Simulation summary

At the r²SCAN level, La6Ag5Zn (Immm) shows an orbital-resolved DOS at EF for La 5d (eV⁻¹ per La atom) of 1.16, an orbital-resolved DOS at EF for La 4f (eV⁻¹ per La atom) of 0.12, an orbital-resolved DOS at EF for Ag 4d (eV⁻¹ per Ag atom) of 0.072 and an orbital-resolved DOS at EF for Zn 3d (eV⁻¹ per Zn atom) of 0.016.
According to LDA (VWN), La3Sn (Pm-3m) has a density of states N(E) averaged over approximately EF ± 0.4 eV of 1.179 states/eV per atom.